According to r²SCAN, monoclinic SrPt2Al3 in C2/m, #12 has a single-crystal elastic constant C46 of -1.3 GPa.
At the r²SCAN+rVV10 level, tetragonal Cs3Pb2I2Cl5 in I4/mmm, #139 shows a computed electronic band gap of 2.62 eV.
According to HSE06+SOC, holes in the valence band of triclinic CuZn3InS5 in P1, #1 has a Seebeck coefficient (1e+18 cm⁻³ doping, 900 K) of 727 μV K⁻¹, a Seebeck coefficient (1e+19 cm⁻³ doping, 900 K) of 529 μV K⁻¹, a Seebeck coefficient (1e+20 cm⁻³ doping, 900 K) of 333 μV K⁻¹ and a Seebeck coefficient (1e+21 cm⁻³ doping, 900 K) of 150 μV K⁻¹.
At the r²SCAN with hybrid band edges level, amorphous Al0.7Mg0.3O1.35 on 4H-SiC (remark: a learned potential made the glass) shows a valence-band offset ΔEv (barrier for holes) of 2.654 eV.
According to r²SCAN, orthorhombic Ba2CaWN4 in Fddd, #70 has an average electron effective mass of 1.10 m0.
At the r²SCAN level, cubic Mn3Ni20P6 in Fm-3m, #225 shows an average net Bader charge per Mn atom of 0.89 e, an average net Bader charge per Ni atom of -0.01 e and an average net Bader charge per P atom of -0.42 e.
According to MACE-MPA-0 (machine-learned potential), tetragonal IrIn6 in P4/mmm, #123 (under an applied pressure of 1 GPa) has a lowest zone-center optical phonon frequency (negative if imaginary) of 30.34 cm⁻¹.
According to r²SCAN+rVV10, IrO2(100) [P42/mnm] grown on RhTe(10-10) [P63/mmc] has a work of separation (WoS) of 1.54 J/m2, a minimum interfacial distance of 2.04 Å and a Φ(IrO2) − Φ(RhTe) of 1.54 eV.
According to r²SCAN, hexagonal Y3Pd5Ag in P63/mcm, #193 has a first-neighbor distance r(Y–Pd) of 2.80 Å, an Ag–Ag nearest-neighbor distance of 2.84 Å and a Pd–Pd nearest-neighbor distance of 2.84 Å.
According to r²SCAN, orthorhombic YbB2O4 in Pbcn, #60 has an electric field gradient Vzz at B of 2.46 ×10²¹ V/m², a B quadrupolar asymmetry parameter ηQ of 0.54, a magnitude of the B quadrupole coupling constant of 2.41 MHz and a highest pure quadrupole resonance frequency of boron of 1.27 MHz.
At the r²SCAN level, a (100)-oriented surface of monoclinic LaCuMgSe3 in P21/m, #11 (terminated by Se over Mg) shows a Se surface-atom displacement along the outward normal, referenced to the slab center of -0.01 Å.
According to r²SCAN, Ca2AlTaO6 in P21/c has a mean atomic volume of 11.1 Å³ per atom.
At the SCAN level, hexagonal PdAg3 in P63/mmc, #194 shows an electronic density of states near the Fermi level (within about 0.2 eV) of 0.279 states/eV per atom.
According to rVV10, a sheet of Mo2SSe2Te in Cm (2 layers) has an energy of cleavage of 0.48 J/m2.
Experiment gives unstrained NbSe2 (trigonal prismatic polymorph) a band gap of 0 eV (a metal, no gap). At the HSE06+D3(BJ) level, 1T-NbSe2 (+2.4% strain along [11-20], no Poisson relaxation) shows a computed electronic band gap of 0.00 eV.
At the HSE level, an interstitial Ru atom in a-InGaZnO4 (remark: this method failed its lab check; a learned potential made the glass) shows a site-to-site standard deviation of the ε(+3/+2) transition level relative to the valence band maximum of 0.28 eV.